First-principles data

Calculations on the (010) surface of BaRh2In5 [Immm] (19.5 Å film) with DFT-LDA (remark: doubtful: it includes the strain energy of another functional's geometry) yield a surface energy of 1.07 J m-2.

With r2SCAN+rVV10, we obtain for the (010) facet of monoclinic Tb5AsSe5 [#12] a surface energy of 0.70 J m-2.

With r2SCAN meta-GGA, we obtain for the (100) surface of γ-TiAl [P4/mmm] a surface energy of 2.08 J m-2.

With r2SCAN meta-GGA, we obtain for the (001) surface of Ti4CN [P21/c] (ending in 2 Ti over CN) a surface energy of 2.79 J m-2.

Calculations on the (11-1) facet of monoclinic FeZnBa2LiN3 [#9] with r2SCAN meta-GGA yield a surface energy of 0.60 J m-2.

Calculations on the (001) facet of tetragonal CuPt2 [#139] (16.7 Å film) with MEAM (force field) yield a surface energy of 2.08 J m-2.

With r2SCAN meta-GGA, we obtain for the (101) facet of tetragonal Cu3EuPb2Sr2O8 [#123] (top layer 0.5 O (out of CuO2), then a half layer of Cu, CuO1.5 (out of CuO2) and O) a surface energy of 0.88 J m-2.

With r2SCAN meta-GGA, we obtain for the (011) facet of monoclinic FeSi [#14] a surface energy of 1.88 J m-2.

With r2SCAN meta-GGA, we obtain for the (100) facet of orthorhombic Al4NiCo3Mn [#65] a surface energy of 2.04 J m-2.

Calculations on the (021) facet of orthorhombic Zn3Au9Sr2 [#21] with r2SCAN+rVV10 yield a surface energy of 1.06 J m-2.

Calculations on the (010) facet of monoclinic SnHfO4 [#13] with r2SCAN meta-GGA yield a surface energy of 1.47 J m-2.

With r2SCAN meta-GGA, we obtain for the (112) facet of tetragonal SnIn2ZnN4 [#121] (remark: may be polar) a surface energy of 1.76 J m-2.

With r2SCAN+rVV10, we obtain for the (102) facet of tetragonal AlInAg2Te4 [#82] a surface energy of 0.45 J m-2.

With r2SCAN meta-GGA, we obtain for the (010) facet of monoclinic SnTi3O8 [#3] a surface energy of 1.33 J m-2.

Calculations on the (001) facet of tetragonal InBa4O [#88] (18.0 Å film) with HSE06 hybrid DFT (remark: doubtful: it includes the strain energy of another functional's geometry) yield a surface energy of 0.33 J m-2.

With r2SCAN meta-GGA, we obtain for the (107) surface of W4Mo [I4/mmm] a surface energy of 3.65 J m-2.

Calculations on the (10-10) facet of hexagonal SnNb [#194] with r2SCAN meta-GGA yield a surface energy of 1.27 J m-2.

With r2SCAN meta-GGA, we obtain for the (001) facet of orthorhombic PdRu6Nb5 [#71] (19.1 Å film) a surface energy of 2.59 J m-2.

With r2SCAN meta-GGA, we obtain for the (10-10) surface of Mg3La3Pd2In [P-62m] (19.6 Å film) a surface energy of 0.99 J m-2.

With r2SCAN meta-GGA, we obtain for the (30-32) facet of hexagonal PdHfAs [#189] a surface energy of 1.17 J m-2.

Calculations on the (001) facet of tetragonal Ru2SrSb2 [#139] with r2SCAN meta-GGA yield a surface energy of 0.65 J m-2.

With r2SCAN meta-GGA, we obtain for the (11-20) facet of theta-TaN a surface energy of 3.48 J m-2.

Calculations on the (101) facet of tetragonal AgScAs2 [#129] (10.7 Å film) with r2SCAN+SOC (remark: doubtful: it includes the strain energy of another functional's geometry) yield a surface energy of 1.05 J m-2.

Calculations on the (001) surface of Fe2CoPt [P4/mmm] with r2SCAN meta-GGA yield a surface energy of 2.28 J m-2.

Calculations on the (1-20) facet of triclinic Ti3Lu4O12 [#1] with r2SCAN meta-GGA yield a surface energy of 1.06 J m-2.

With r2SCAN meta-GGA, we obtain for the (102) surface of ZrTi3N3 [C2/m] a surface energy of 1.81 J m-2.

Calculations on the (100) facet of orthorhombic MgLu4Ge4 [#62] with r2SCAN meta-GGA yield a surface energy of 1.07 J m-2.

With r2SCAN+rVV10, we obtain for the (201) facet of orthorhombic In2IrLa5 [#55] a surface energy of 0.93 J m-2.

With r2SCAN meta-GGA, we obtain for the (010) facet of orthorhombic SnLa2O2S3 [#62] (top layer a half layer of SnS, then S) a surface energy of 0.68 J m-2.

Calculations on the (112) surface of KTlRe2O8 [Pmn21] with r2SCAN meta-GGA yield a surface energy of 0.16 J m-2.

Calculations on the (010) facet of triclinic V2Mg2O7 (top layer O, then O, O and Mg2V) with r2SCAN meta-GGA yield a surface energy of 0.67 J m-2.

Calculations on the (112) facet of tetragonal GdLiCl4 [#88] (top layer Cl, then 2 Cl) with r2SCAN meta-GGA yield a surface energy of 0.25 J m-2.